Calculated properties

## MoIn3O7 (P2_1)
r2SCAN+U and HSE06 results
elastic constant C46: 17.3 GPa

## La2HFCl4 (C2/m)
rVV10 results
ΔHf: -2.61 eV atom⁻¹

## Cd4Mg2S3Se3 (P3m1), +2% (0001) biaxial strain
DFT (PBEsol) results
lowest zone-center optical phonon frequency (negative if imaginary): 24.68 cm^-1

## Ca7Ge2S6 (R-3m)
r2SCAN meta-GGA results
ΔHf: -2.06 eV atom⁻¹

## AlCuBaSi2 (I-4m2), under uniaxial strain of -0.8% in the [001] direction
SevenNet-l3i5 (machine-learned potential) results
cell volume per atom: 20.3 Å³ per atom

## Ti7MoN8 (Fm-3m), (100) surface
PET-MAD, on structures that it relaxed and DFT didn't results
remark: on the TiN side of (100), O next to Ti, H to N
co-adsorption energy of neighbouring H2O fragments from a machine-learning interatomic potential at its own optimised geometries: -0.30 eV

## β-B2O3
r2SCAN+rVV10 results
shear elastic modulus: 171 GPa
elastic modulus: 387 GPa
measured: B2O3 (amorphous, glass): shear modulus = 6.7 GPa (ultrasonic), Young's modulus = 17.4 GPa (ultrasonic)

## RuNi2Na3O6 (C2/m)
HSE06 hybrid DFT results
calculated Eg^dir: 2.14 eV

## AuO (C2/c)
r2SCAN + spin-orbit coupling results
remark: The undoped crystal's own electrons and holes change the coefficient by 10 μV/K or more up to 10²⁰ per cm³ at 300 K, up to 10²¹ at 600 K and up to 10²¹ at 900 K, and the second set's often at heavier doping and lower temperature too. Those values, of which some even have their sign reversed, hang on the overlap, and on giving electrons and holes the same relaxation time. r2SCAN can close a real gap. HSE06 gives these bands a gap of 0.08 eV
largest principal value of the undoped σ/τ tensor at 300 K: 77 ×10¹⁸ per Ω m s
largest principal value of the undoped σ/τ tensor at 600 K: 97 ×10¹⁸ per Ω m s
largest principal value of the undoped σ/τ tensor at 900 K: 120 ×10¹⁸ per Ω m s
electrical conductivity divided by relaxation time (undoped, second-best conducting axis, 300 K): 27 ×10¹⁸ per Ω m s
electrical conductivity divided by relaxation time (undoped, second-best conducting axis, 600 K): 30 ×10¹⁸ per Ω m s
electrical conductivity divided by relaxation time (undoped, second-best conducting axis, 900 K): 33 ×10¹⁸ per Ω m s

## GaPdTa (I4mm)
r2SCAN meta-GGA results
Pd–Ga nearest-neighbor distance: 2.62 Å
Ta–Ga nearest-neighbor distance: 2.78 Å

## V3NbO10 (I4/mmm), (110) surface plane
r2SCAN+rVV10 results
surface ionization potential: 7.11 eV

## PtS2Cl6 (P-1), pressurized to 2 GPa
HSE06+D3(BJ) results
calculated smallest valence-to-conduction band gap at the same k-point: 3.065 eV